First-principles data

- monoclinic Pb₄SOSeTe in P2/m, #10: DFT-PBE volume of the conventional unit cell (Z = 1) 225.3 Å³
- orthorhombic Ca₃ZnAl₄O₁₀ (calcium zinc aluminum oxide) in Pca2₁, #29: DFT-r2SCAN unit cell volume (Z = 4) 917.3 Å³, volume per atom 12.74 Å³